Formula & Method & Highest mode slope [cm-1/GPa] & Highest mode Gruneisen parameter & Least Gruneisen parameter of modes from 50 cm-1 & Bulk modulus [GPa] \\
\hline
L-Ta3LiO8 & r2SCAN & 2.9 & 0.37 & -0.3 & 120 \\
E-phase NiTiSi & r2SCAN & 3.8 & 1.64 & 1.2 & 186 \\